First-principles data

compound; space group; system; functional; remark; result
BaZn3Sn4O12; Im-3; -; r2SCAN meta-GGA; -; K0 188 GPa
Pd2PtAg2Au2; C2/m; -; HSE06 hybrid DFT; -; theoretical bandgap 0.00 eV
scandium monocarbide(001) slab; #62; -; r2SCAN meta-GGA; -; work function φ 3.46 eV
LiS₂Y; #166; -; r2SCAN meta-GGA; -; "avg. Bader charge (Li) 0.91 e; avg. Bader charge (Y) 2.02 e; avg. Bader charge (S) -1.47 e"
MgRhRuSi(110) slab; #216; 8.4 Å slab; r²SCAN+SOC; -; work function φ 4.29 eV
AgBiCa; #194; -; r²SCAN+rVV10; -; theoretical SOC-corrected band gap 0.00 eV
Fe5Pd; P2/m; -; r2SCAN meta-GGA; -; atomic volume 12.5 Å^3/atom
Ag₂SiTe₄Zn; #82; Si vacancy defect (Vac(Si)); r²SCAN+rVV10 with HSE06 band edges; further charges may be stable; "number of unpaired electrons (q = +2) 0.00; number of unpaired electrons (q = -1) 1; number of unpaired electrons (q = -2) 2; number of unpaired electrons (q = -3) 1"
Na4MgTeO6; #5; substitutional Ho on the Na site, site 2b at 0 0.16 0.5; HSE06 hybrid DFT; "further charges may be stable; 4f levels left out"; "(2+/0) defect level above the top of the valence band 3.49 eV; (2+/0) defect level below the bottom of the conduction band 1.11 eV"
GeNb₂; #62; -; r2SCAN meta-GGA; -; K0 188 GPa
C₆Dy₁₂I₁₇; #15; -; r²SCAN+rVV10; -; "dysprosium 5d occupation number per atom 2.1; carbon 2p occupation number per atom 3.2; iodine 5p occupation number per atom 5.2; occupied I 5p band center relative to the valence band maximum -4.27 eV"
ScNi3P2; C2/m; -; r2SCAN meta-GGA; -; "elastic tensor component C44 100 GPa; elastic tensor component C55 86.2 GPa; elastic tensor component C66 78.9 GPa; elastic tensor component C15 6.8 GPa; elastic tensor component C25 2.3 GPa; elastic tensor component C35 -15.1 GPa"
AmBr₃O; #12; -; r²SCAN+rVV10; -; magnetic moment 0.80 μB/atom
Dy₂O₁₄STe₄; #2; -; r2SCAN meta-GGA; -; "rigidity modulus 28.4 GPa; Young's modulus (Y) 72.6 GPa; Poisson ratio 0.28; density ρ 5.99 g/cm3; bulk modulus B 51.2 GPa; universal elastic anisotropy index 1.3"
Zr3GeC2; P63/mmc; -; r2SCAN meta-GGA; -; "⟨V_Bader⟩(Zr) 12.8 Å³; ⟨V_Bader⟩(Ge) 24.7 Å³; ⟨V_Bader⟩(C) 14.8 Å³"
Sr2TiSnO6; Fm-3m; -; r2SCAN meta-GGA; -; "strontium electric field gradient (Vzz) 0.00 ×10²¹ V/m²; titanium electric field gradient (Vzz) 0.00 ×10²¹ V/m²; tin electric field gradient (Vzz) 0.00 ×10²¹ V/m²; oxygen electric field gradient (Vzz) 5.44 ×10²¹ V/m²; O-site field-gradient asymmetry parameter 0.00; abs(CQ) for O 3.37 MHz"
InO₈PuSc₂; #65; -; HSE06 hybrid DFT; -; theoretical bandgap 2.58 eV
KAlTe2; I-42d; (101) surface; r²SCAN+rVV10; "from the mean of two faces 1.4 eV apart; about 0.4 eV more on a face of like energy"; "semilocal ionisation potential IP = E_vac − EV 5.00 eV; surface semi-local DFT electron affinity (EA) 2.25 eV"
PaSnI6; C2/m; -; r²SCAN+rVV10; -; "closest Pa–I contact distance 3.01 angstrom; closest Sn–I contact distance 3.14 angstrom"
InN₂Sc; #26; temperature: 300, mass of: In, mass: 69.7; Boltzmann equation in the hybrid HSE06, with In's mass set to 69.7; -; "relative coherence contribution to the lattice thermal conductivity at room temperature (BTE, HSE06, mass of one element modified) 0.00 %; relative contribution of four-phonon processes to the scattering of heat-carrying modes at room temperature, from the HSE06 Boltzmann transport equation with the atomic mass of one element modified 4.0 %; 50% heat accumulation mean free path Λ50 at room temperature from the Boltzmann transport equation (HSE06, mass substitution on one element) 177.3 nm; a-axis lattice thermal conductivity at room temperature (BTE, HSE06, atomic mass of one element modified) 69.61 W/m·K; BTE-calculated LTC along the b axis at room temperature using the HSE06 hybrid functional with one element assigned a different mass 52.64 W/m·K; lattice thermal conductivity along the c axis at room temperature (BTE, HSE06) with the atomic mass of one element altered 60.39 W/m·K"
Cu₃Ga; #194; -; r2SCAN meta-GGA; -; "⟨V_Bader⟩(Cu) 11.9 Å³; ⟨V_Bader⟩(Ga) 12.8 Å³"
Al₃InTe₄; #186; -; r²SCAN and r²SCAN+rVV10; signs depend on the cell's orientation; "r33^ion -0.56 pm/V; r13^ion -0.14 pm/V; r51^ion 0.03 pm/V"
Ge₂Ru₄Y; #136; -; r2SCAN meta-GGA; -; "rigidity modulus 63 GPa; Young's modulus (Y) 171 GPa"
Al₂AsSb(010) slab; #26; 14.4 Å slab; HISS; -; surface IP 5.43 eV
Li₃Ni₄O₈Sb; #12; -; r²SCAN+U; -; atomic volume 9.4 Å^3/atom
KO₁₃P₄Ta; #19; N-for-O substitution (N(O)), site 4a: 0.01 0.27 0.51; r²SCAN with HSE06 band edges; -; "number of unpaired electrons (q = 0) 1; number of unpaired electrons (q = -1) 0.00"
Sc3SbSe2; C2/c; (13-3) surface, ending in Sc3SbSe2 over Sc3SbSe2; r2SCAN meta-GGA; -; specific surface energy 0.92 J m-2
RaGaSnH; P3m1; -; r²SCAN+rVV10; -; "E_hull 0.0 meV atom⁻¹; atomization energy per atom 3.20 eV atom⁻¹; density ρ 6.83 g/cm3; formation enthalpy with spin-orbit coupling -0.574 eV atom⁻¹"
PF3; Ama2; at 0.5 GPa; rVV10; -; theoretical bandgap 5.57 eV
tetragonal TaRu(101) deposited on hexagonal TiB₂(10-12); -; -; r²SCAN+rVV10; -; "work of interfacial separation 4.51 J m-2; shortest film–substrate distance 2.10 angstrom; ΔΦ (TaRu relative to TiB₂) -0.465 eV"
Y₀.₈₉₂Sc₀.₁₀₈N; #225; substitutionally disordered alloy; HSE06 hybrid DFT; -; "theoretical SOC-corrected band gap 1.07 eV; theoretical direct gap Eg^dir 1.59 eV; theoretical band gap bowing parameter -0.12 eV"
LiN₂U; #141; -; r2SCAN meta-GGA; -; "elastic tensor component C11 261 GPa; elastic tensor component C12 114 GPa; elastic tensor component C13 122 GPa; elastic tensor component C33 220 GPa; elastic tensor component C44 62.1 GPa; elastic tensor component C66 99.5 GPa"